Compound	Theory	Unit-cell volume (40 atoms) [Å³]
tetragonal zinc phosphide	r2SCAN-L	737.6